Computed values

We ran r²SCAN+rVV10 on ZrSiSb (P4/nmm) and found that its unit cell volume is 121.2 Å³ and its number of formula units Z is 2.

We ran PET-OMat-S (machine-learned potential) on BaFeS2O8 (P-3m1) and found that its unit cell volume is 182.0 Å³ and its number of formula units Z is 1.